DFT results

When Au₈Mg (space group I4/mmm) (on the lattice of MgPt8) is calculated with DFT (r2SCAN), the nearest-neighbor distance averaged over all atoms is 2.742 angstrom and the average Au-site bond length (12 nearest neighbors) is 2.787 angstrom.
We ran DFT (r2SCAN) on Co₄Ge₂Si₂Ta₃ (space group Immm) (on the lattice of Zr3Co4Ge2Si2) and found that its nearest-neighbor distance averaged over all atoms is 2.456 angstrom and its average first-shell bond length around the Ta site is 2.774 angstrom.